DFT results

formula; space group; method; remark; result
Ba2OBr2; #72; DFT-r2SCAN; -; "cell volume V 636.0 Å³; number of atoms in the cell 20"
Al2ZnSe2S2; #5; DFT-HSE06; -; cell volume V (Z = 2) 318.4 Å³
GeSiC2; #160; PET-OMAD-S (machine-learned potential); -; "cell volume V (hexagonal axes) 137.8 Å³; number of formula units Z 3; volume per atom 11.48 Å³"
Pt6MnLi5; #71; SevenNet-0 (machine-learned potential); not the ground state; "cell volume V 339.7 Å³; number of formula units Z 2"
In12Ir6Ba; #166; DFT-r2SCAN; -; cell volume V (hexagonal axes, 57 atoms) 1252 Å³
antifluorite Mg2Ge; #225; HSEsol; -; cell volume V (Z = 4) 255.0 Å³
NiScSrAs2; #119; PET-OMat-S (machine-learned potential); -; "cell volume V (10 atoms) 216.4 Å³; volume per atom 21.64 Å³"
Al8Fe4La; #1; DFT-r2SCAN; -; "cell volume V 200.8 Å³; number of atoms in the cell 13"
Al2Tc3Re3Th4; #187; DFT-r2SCAN; -; "cell volume V 235.7 Å³; number of formula units Z 1; volume per atom 19.64 Å³"
ZnSiN2; #160; MACE-MPA-0 (machine-learned potential); -; "cell volume V (hexagonal axes, Z = 3) 130.3 Å³; volume per atom 10.86 Å³"
orthorhombic TiY2O5; -; DFT-r2SCAN; -; "cell volume V 428.5 Å³; number of atoms in the cell 32"
MgTa2N3; P63/mcm; DFT-r2SCAN; -; "cell volume V 245.3 Å³; number of formula units Z 4"
CuAg2Pd; I4/mmm; DFT-r2SCAN; -; "cell volume V 122.0 Å³; number of atoms in the cell 8"
PtW8; #139; GAM; -; "cell volume V 287.1 Å³; number of atoms in the cell 18"
Be2SiO4; #148; DFT-PBE; -; "cell volume V (hexagonal axes) 1139 Å³; number of atoms in the cell 126; volume per atom 9.040 Å³"
NaAlPH; P3m1; DFT-r2SCAN; -; "cell volume V (Z = 1) 70.16 Å³; volume per atom 17.54 Å³"